Simulation summary

At the DFT (LDA) level, CrPS4 in C2/m (remark: doubtful: it includes the strain energy of another functional's geometry) shows a ΔEf of -0.53 eV/atom.
According to DFT (r2SCAN), a two-dimensional structure of WS2 has an electron affinity χ of 3.83 eV.
According to PBEsol+DMFT at 600 K, Li2MnCl4 in Cmmm, no. 65 (double counting: following, kelvin: 600) has a magnetic-ion character at the poorer band edge in DMFT, set to 0 if gapless or if a wide band determines the gap of 48 % and an average long-lived magnetic moment of the Mn atoms from DMFT of 4.9 μ_B.
At the DFT (r2SCAN) level, Na2Mn(SO4)F2 in C2/m, no. 12 (element: Na) shows a binding energy averaged over all Na atoms in the crystal of 3.88 eV/atom, an average voltage for complete sodium deintercalation of 3.88 V, a ΔV/V0 on Na insertion (V0 = volume of the Na-free host) of 24.3 %, an energy of the fully Na-extracted structure relative to competing phases of 10 meV atom⁻¹ and a specific energy as a positive electrode material in sodium cells of 886 Wh/kg.